Computed values

- SrF3 (space group P21/m, no. 11): r²SCAN E above hull 48 meV atom⁻¹, crystal binding energy relative to isolated atoms 4.25 eV per atom, volumetric mass density 4.30 g cm⁻³
- MnBaCsO4 (space group Pnma, no. 62): r2SCAN+U E above hull 0.0 meV atom⁻¹, volumetric mass density 5.10 g cm⁻³
- C10H12F2O2S (space group P21, no. 4): r2SCAN+rVV10 E above hull 221 meV atom⁻¹, crystal binding energy relative to isolated atoms 4.64 eV per atom, volumetric mass density 1.56 g cm⁻³
- NaPbMnCl6 (space group C2): r2SCAN+U+rVV10 E above hull 45 meV atom⁻¹, volumetric mass density 3.55 g cm⁻³, formation energy per atom including spin-orbit coupling -1.406 eV per atom